| Compound | Space group | Case | Theory | Volume [Å^3/atom] |
|---|---|---|---|---|
| UEuBa2O6 | P2_1/c | - | r2SCAN meta-GGA | 17 |
| AuZn16Si15O48 | P1 | - | r2SCAN meta-GGA | 11 |
| LaLi6As3 | Pnma | - | r2SCAN meta-GGA | 18 |
| Mg2AlNbO6 | Fm-3m | - | r2SCAN+rVV10 | 11 |
| ordered Mg0.4Zn0.6Se0.2S0.8 | Cm | - | r2SCAN+rVV10 | 21 |
| CTe2 | P6_3/mmc | - | r2SCAN+rVV10 | 21 |
| YAg2Sb | P63/mmc | - | r2SCAN meta-GGA | 22 |
| ordered Li2Sn0.5Si0.5S3 | P1 | [100] axis strained uniaxially by +1.5% | HSE06 hybrid DFT | 21 |